With r2SCAN meta-GGA, we obtain for In₅GaAs₃PSb₂ (P1) (ε_biax = +1.2% in the (010) plane) a lowest optical phonon at the zone centre (negative if imaginary) of 44.23 cm⁻¹.

Calculations on VPdIr4 (C2/m) with MACE-MPA-0 (machine-learned potential) yield a bulk modulus of 311 GPa.

Calculations on Ni2In-type MnNiGa with r2SCAN meta-GGA yield a nearest neighbours (Ni–Ga) of 2.37 Å and a nearest neighbours (Mn–Mn) of 2.66 Å.

Calculations on Sc2Ru3Si5 (Ibam) with r2SCAN meta-GGA yield an interband ε2 (0.5 eV) of 29, an interband ε2 (0.75 eV) of 28, an interband ε2 (1 eV) of 24, an interband ε2 (1.25 eV) of 15, an interband ε2 (1.5 eV) of 16 and an interband ε2 (2 eV) of 16.

With WC, we obtain for SrZnSi (P-6m2) a density of states within about 0.2 eV of the Fermi level of 0.378 states/eV per atom and a mean Fermi velocity of 4.183 10⁵ m/s.

With r2SCAN+DMFT at 600 K with a fixed double counting, we obtain for TiWFe₃Be (P6₃mc) (double counting: fixed, bands: r2scan, kelvin: 600) a magnetic ions' share of the states at the poorer edge of the gap by DMFT, taken as 0 if there is no gap or a wide band sets it of 0.00 %.

Calculations on BaCl4 (P-1) with r2SCAN+rVV10 yield a volume of 27.9 Å³ per atom.

Calculations on Ba₂La₄CuPtO₁₀ (Cmmm) with r2SCAN+U yield a mean Bader basin volume (Ba) of 23.6 Å³, a mean Bader basin volume (La) of 17.3 Å³, a mean Bader basin volume (Cu) of 12.1 Å³, a mean Bader basin volume (Pt) of 18.8 Å³ and a mean Bader basin volume (O) of 13.2 Å³.

Calculations on Mn₂Fe₃Co₂Pt (C2/m) with DFT (PBEsol) yield a volume of 12.0 Å³ per atom.

With r2SCAN+rVV10, we obtain for Ta₄N₅(001) covered by Sn(100) a work of separation of 1.29 J/m², a shortest distance across of 2.99 Å and a contact potential of 1.21 eV.

Calculations on SrAl2O4 (Ama2) with r2SCAN meta-GGA yield a field gradient Vzz (Sr) of 6.18 ×10²¹ V/m², a field gradient's asymmetry (Sr) of 0.22, a quadrupole coupling size (Sr) of 45.6 MHz, a highest NQR line (Sr) of 7.57 MHz, a field gradient Vzz (Al) of 0.69 ×10²¹ V/m² and a field gradient's asymmetry (Al) of 0.53.

Calculations on Y₂ScFe₉ (R-3m) with DFT (PBEsol) yield a volume of 13.8 Å³ per atom.